Cs2AlGaF8 in I4/mmm by HSE06 (remark: doubtful: it includes the strain energy of another functional's geometry) => CsAlF₄–CsGaF₄ mixing energy (P4/mmm endmembers as reference) 0.425 meV per atom